Computed values

rev-vdW-DF2 run on AgAuBr6Cs2 (space group I4/mmm) finished: magnetic moment per formula unit = 0.00 μB